CdAs2O6 in P-31m / GGA-PBEsol / unit-cell volume (Z = 1) 100.8 Å³
La2PtCuC (lanthanum platinum copper carbide) in P4/mmm, No. 123 / HISS / unit-cell volume 111.6 Å³ / number of atoms in the cell 5
CsRbLi4BiSb in Pmm2 / PBEsol+D3 / unit-cell volume 239.3 Å³ / number of atoms in the cell 8 / volume per atom 29.91 Å³
Mg3AsN in Imma, No. 74 / r2SCANh / unit-cell volume (Z = 8) 591.6 Å³
Na2VCl5 (sodium vanadium chloride) in C2/m, No. 12 / r2SCAN+U+rVV10 / unit-cell volume (Z = 2) 395.5 Å³
Fr3KBrCl3 in Amm2, No. 38 / PET-MAD-S 1.6+D3(BJ) (machine-learned potential) / unit-cell volume (Z = 2) 673.8 Å³ / volume per atom 42.11 Å³
CdHg2ZnTe4 (cadmium mercury zinc telluride) in P3m1, No. 156 / r2SCAN+SOC / unit-cell volume 268.1 Å³ / number of atoms in the cell 8
ZrSn2O6 in P-31m / r2SCAN meta-GGA / unit-cell volume 110.0 Å³ / number of atoms in the cell 9